Simulation summary

compound  symmetry  case  method  result
AgAlSnTe4  #82  300 K  r2SCAN+rVV10  lattice thermal conductivity 2.2 W/(m K); isotopically pure lattice thermal conductivity 2.2 W/(m K); lattice thermal conductivity in 100 nm grains 1.3 W/(m K); lattice thermal diffusivity 1.8 mm²/s; isochoric heat capacity 1.20 MJ/(m³ K); heat capacity weighted anharmonic linewidth percent of frequency 1.6
La4NiCo3O12  P-1  at 600 K  r2SCAN+U  lattice thermal conductivity (a) 2.3 W/(m K); lattice thermal conductivity (b) 2.3 W/(m K); lattice thermal conductivity (c) 1.8 W/(m K)